Simulation summary

formula, symmetry, case, method, remark, result
ScYLa₂S₆, P2₁/c, 600 K, r2SCAN meta-GGA, -, frequency below which phonons contribute 50% of κL 38 cm-1; frequency below which phonons contribute 90% of κL 164 cm-1
"amorphous Mo-Ni-Si-Co (20 at.% Ni, 9 at.% Si and 7 at.% Co, balance Mo)", -, -, r2SCAN meta-GGA, a learned potential made the glass, density 9.364 g/cc; average atomic coordination 12.56; average bond distance 2.739 Å; formation energy per atom 0.103 eV atom⁻¹
Sb (0001) coating on polar orthorhombic hafnia-type HfO₂ (100), -, -, r2SCAN+rVV10, this method failed a lab check: a work of adhesion's change between two substrates, "interfacial cleavage energy 0.42 J/m²; min(W_sep, 2γ_metal) 0.42 J/m²; contact angle (CA) 67 deg"
Al₀.₆Nb₀.₄O₁.₉ on top of GaN, -, -, r2SCAN with hybrid band edges, a learned potential made the glass, VBO (barrier for holes from the semiconductor into the insulator) 1.616 eV
Zr2FeCo2, Immm, -, r2SCAN meta-GGA, -, heat of formation -0.2 eV atom⁻¹
AgNb₈Ti₇C₁₆, P-1, -, r2SCAN meta-GGA, -, heat of formation -0.6 eV atom⁻¹
Zn₂Ca₃, P4₂/mnm, -, r2SCAN meta-GGA, -, heat of formation -0.2 eV atom⁻¹
"amorphous Fe-P-Co (23 at.% P and 9 at.% Co, balance Fe)", -, -, r2SCAN meta-GGA, a learned potential made the glass, density 7.17 g/cc
CdMg₆O₇, Immm, -, r2SCAN meta-GGA, without LO-TO splitting, highest optical phonon frequency at Γ 675 cm-1
Zr9Mo4Fe, P63/mmc, -, r2SCAN meta-GGA, -, total magnetic moment per atom 0.1 μ_B/atom
cubic Cu₂O (110) deposited on cubic KCl (110), -, -, r2SCAN+rVV10, -, closest atomic contact across the interface 2.15 Å; potential step due to the interface dipole 1.67 eV
TiWO5, C2/m, -, r2SCAN meta-GGA, -, average volume per atom 13 Å3/atom
Lu6Ge4O17, P2/c, -, r2SCAN meta-GGA, -, elastic stiffness constant C46 8.7 GPa
strontium metatantalate, C2/m, holes, HSE06 + SOC, -, Seebeck coefficient S at T = 900 K and doping concentration 1e+18 cm⁻³ 854 uV/K; Seebeck coefficient S at T = 900 K and doping concentration 1e+19 cm⁻³ 656 uV/K; Seebeck coefficient S at T = 900 K and doping concentration 1e+20 cm⁻³ 458 uV/K; Seebeck coefficient S at T = 900 K and doping concentration 1e+21 cm⁻³ 263 uV/K
Ca11InSb9, Iba2, -, r2SCAN+rVV10, -, electron band mass 1.50 m_e
Al₅CuY, P4/mmm, -, MACE-MPA-0 (machine-learned potential), -, second-order elastic constant C44 55.41 GPa; Hill-averaged Poisson ratio 0.209; longitudinal wave speed cL in a polycrystal 6.437 km/s; polycrystalline transverse sound velocity 3.903 km/s; Debye temperature (elastic) 490.5 K